Q: What does r2SCAN+rVV10 give for C8H8CdN4S2 [C2/c]?
A: The electron effective mass me* at 11° to [101] is 0.81 m0, the electron effective mass along b is 2.7 m0 and the electron effective mass me* at 2° to [10−1] is 2.8 m0.

Task: estimate the r²SCAN result for Ti3Mn3SiAs2 [P-62m, no. 189].
Answer: logarithmic volume derivative of the magnetic moment 1.40 and K 124 GPa

Q: What does r2SCAN+rVV10 give for ordered TlBr0.5Cl0.5 [P4/mmm, no. 123]?
A: The CBM effective mass is 0.37 m0.

Q: What does r²SCAN give for the manganese carbide Mn3C [Pnma, no. 62]?
A: The cell volume per atom is 8.9 A^3/atom.

Q: What does MS2 give for the lithium ruthenium bromide LiRuBr6 [R-3, no. 148] (remark: not the ground state)?
A: The mean density of states in a window of roughly ±0.2 eV centred on EF is 0.232 states/eV per atom, the electron spin polarization in an energy window around EF is -54.36 % and the largest local spin magnetic moment μ_spin is 1.641 μB.

Q: What does MACE-MPA-0 (machine-learned potential) give for the Mg-Gd-In compound Mg2Gd3In [Cmmm, no. 65]?
A: The cell volume per atom is 27.7 A^3/atom.

Q: What does r²SCAN give for CsRb2K3F6 [C2/m]?
A: The formation enthalpy is -2.88 eV atom⁻¹.

Q: What does r²SCAN give for the Ta-Nb-Zn compound Ta2NbZn [P4/mmm, no. 123]?
A: The cell volume per atom is 17.0 A^3/atom.

Q: What does HSE06 + spin-orbit coupling give for conduction electrons in corundum-type Mg4Ta2O9?
A: The thermoelectric power at 300 K and a carrier density of 1e+18 cm⁻³ is -528 μV K⁻¹ and the thermoelectric power at 300 K and a carrier density of 1e+19 cm⁻³ is -333 μV K⁻¹.

Q: What does r²SCAN give for the bismuth nickel oxide BiNiO4 [I4_1md, no. 109]?
A: The calculated energy band gap is 0.00 eV.

Task: estimate the r2SCAN+rVV10 result for the calcium yttrium hafnium antimonide Ca2YHfSb4 [P2/m, no. 10].
Answer: unscreened plasma energy of the conduction electrons 2.84 eV, lowest bare plasma energy over all polarisations 2.22 eV, lowest bulk plasmon energy 14.65 eV, solar absorptance αs (opaque) 59 %, visible light transmittance of a 10 nm film 47 % and width of the energy range where the principal components of Re ε differ in sign 0.00 eV

Task: estimate the r²SCAN result for the gold scandium nitride AuSc3N2 [P6_3/mmc, no. 194].
Answer: magnetization M 0.09 μ_B/atom

Task: estimate the r2SCAN + spin-orbit coupling result for the yttrium copper hafnium sulfide YCuHfS4 [Imma, no. 74] (remark: The undoped crystal's own electrons and holes change the coefficient by 10 μV/K or more up to 10¹⁹ per cm³ at 600 K and up to 10²⁰ at 900 K, and the second set's often at heavier doping and lower temperature too. Those values, of which some even have their sign reversed, hang on the gap, and on giving electrons and holes the same relaxation time. r2SCAN usually makes a gap too narrow. HSE06 gives these bands a gap of 0.99 eV).
Answer: undoped electrical conductivity over relaxation time along the a axis at 300 K 0.0082 ×10¹⁸ per Ω m s, undoped electrical conductivity over relaxation time along the a axis at 600 K 0.28 ×10¹⁸ per Ω m s, undoped electrical conductivity over relaxation time along the a axis at 900 K 1.2 ×10¹⁸ per Ω m s, intrinsic σ/τ along b at 300 K 0.0046 ×10¹⁸ per Ω m s, intrinsic σ/τ along b at 600 K 0.19 ×10¹⁸ per Ω m s and intrinsic σ/τ along b at 900 K 0.91 ×10¹⁸ per Ω m s

Task: estimate the r²SCAN result for the strontium calcium cadmium fluoride SrCa2CdF8 [Pmmm, no. 47].
Answer: formation enthalpy -3.79 eV atom⁻¹

Task: estimate the r²SCAN result for LuMo2SiC [Cmcm, no. 63].
Answer: magnetization M 0.00 μ_B/atom

Q: What does r²SCAN give for Nd3Si2O8Cl [Pnma]?
A: The DOS effective mass md* of the conduction band is 1.4 m0, the effective density of states for electrons at T = 300 K is 4.1e+19 cm⁻³, the E_CB2 − E_CB1 is 0.00 eV, the hole effective mass mh* is 3.1 m0, the mdh* is 6.0 m0 and the valence-band effective DOS at 300 K is 3.7e+20 cm⁻³.

Task: estimate the GGA-PBEsol result for Bi3O4I [P4/mmm, no. 123].
Answer: cell volume per atom 18.8 A^3/atom

Task: estimate the r²SCAN result for Li4VO4F [Cc].
Answer: CBM effective mass 13.00 m0

Q: What does HSE give for the cesium thallium fluoride Cs3TlF4 [R3m, no. 160]?
A: The calculated smallest direct gap is 5.800 eV.

Task: estimate the HSE result for the Rh-Pt compound Rh3Pt [I4/mmm, no. 139] (remark: doubtful: it includes the strain energy of another functional's geometry).
Answer: formation enthalpy -0.01 eV atom⁻¹

Q: What does r²SCAN give for the Hf-Nb-Mo compound HfNb2Mo [P4/mmm, no. 123]?
A: The main component Vzz of the EFG tensor at Hf is 2.24 ×10²¹ V/m², the EFG asymmetry parameter η at the Hf site is 0.00, the absolute value of eQV_zz/h at the hafnium nucleus is 183 MHz, the highest pure quadrupole resonance frequency of hafnium is 39.2 MHz, the main component Vzz of the EFG tensor at Nb is 1.59 ×10²¹ V/m² and the EFG asymmetry parameter η at the Nb site is 0.00.

Q: What does r²SCAN give for a dilute Cu solute in W3B2 [P4/mbm]?
A: The solution enthalpy ΔH_sol of copper is 0.28 eV, the enthalpy of dissolution per Cu atom at saturation is 0.28 eV, the ΔV per Cu atom is -4.3 Å^3 and the ΔH_sol(saturation) − ΔH_sol(elemental reference) is 0.00 eV.

Q: What does r²SCAN give for the Ag-Au-Sn compound AgAu4Sn [C2/m, no. 12]?
A: The Im ε_inter at ħω = 0.5 eV is 77, the Im ε_inter at ħω = 0.75 eV is 68, the Im ε_inter at ħω = 1 eV is 44, the Im ε_inter at ħω = 1.25 eV is 32, the Im ε_inter at ħω = 1.5 eV is 21 and the Im ε_inter at ħω = 2 eV is 12.

Task: estimate the PBEsol+DMFT result for the nickel zinc carbide Ni6Zn2C [Fm-3m, no. 225].
Answer: maximum long-time d-shell magnetic moment in the paramagnetic phase 0.026 μB, maximum instantaneous local moment of a d shell 0.997 μB and m*/m_band 1.315

Q: What does r2SCAN with HSE06 band edges give for Ga-site Ce (Ce_Ga) in zinc-blende GaAs?
A: The luminescence band width at 300 K for capture of an electron by the defect with charge +1 is 0.27 eV.

Q: What does HSE give for CoRh4Ni2Cu [P4mm] (on the lattice of CoPt4Ni2Cu)?
A: The magnetization M is 1.07 μ_B/atom.

Q: What does r2SCAN + spin-orbit coupling give for SrPtSi [P213] (remark: The undoped crystal's own electrons and holes change the coefficient by 10 μV/K or more up to 10²¹ per cm³ at 300 K, up to 10²¹ at 600 K and up to 10²¹ at 900 K, and the second set's often at heavier doping and lower temperature too. Those values hang on the overlap, and on giving electrons and holes the same relaxation time. HSE06 gives these bands no gap)?
A: The intrinsic Seebeck coefficient at 300 K is 7 μV K⁻¹, the intrinsic Seebeck coefficient at 600 K is 14 μV K⁻¹ and the intrinsic Seebeck coefficient at 900 K is 20 μV K⁻¹.

Q: What does PET-OMat-S (machine-learned potential) give for the Ta-Co compound Ta7Co [Im-3m, no. 229] (remark: without LO-TO splitting)?
A: The highest optical phonon frequency at Γ is 179 cm-1.

Q: What does r²SCAN give for the Sr-Pd-Ga compound SrPd2Ga4 [Pnma, no. 62]?
A: The partial DOS of Sr 4d states at EF per eV and Sr atom is 0.33, the partial DOS of Pd 4d states at EF per eV and Pd atom is 0.16, the partial DOS of Ga 4s states at EF per eV and Ga atom is 0.044 and the partial DOS of Ga 4p states at EF per eV and Ga atom is 0.29.

Q: What does r²SCAN give for the sodium platinum sulfide NaPt2S3 [P6_3mc, no. 186]?
A: The energy above the ground-state hull is 0.0 meV per atom, the crystal binding energy relative to isolated atoms is 4.29 eV atom⁻¹, the calculated density is 6.86 g/cm^3 and the formation energy per atom including spin-orbit coupling is -0.724 eV atom⁻¹.

Q: What does MEAM (force field) give for D024 TiPt3 [P6_3/mmc, no. 194] ([0001]–[11-20] shear strain: +1.12%)?
A: The energy relative to the unstrained structure is 0.435 meV per atom and the shearing stress is 0.811 GPa.

Q: What does r²SCAN give for Sc4SnC2Sb [P-6m2, no. 187]?
A: The volume-specific absorption cross-section σ_abs/V of a small sphere in H₂O (400–700 nm) is 19 μm²/μm³ and the volume-specific absorption cross-section σ_abs/V of a small sphere in H₂O (700–1350 nm) is 5.1 μm²/μm³.